Ca3 Ge2 O14 Sb1 Te1 Y1 [No. 53], start: r²SCAN, carriers: holes by G₀W₀@r²SCAN, with spin-orbit coupling where it matters, at 300 K -> G0W0 hole density-of-states effective mass 3.50 m₀